Calculated properties

HSE06 hybrid DFT predicts that Cs<sub>2</sub>UO<sub>2</sub>Cl<sub>4</sub> (No. 12) ((001)-plane biaxial strain: +0.75%) (remark: doubtful) has an electron effective mass m* of 7.74 m_e.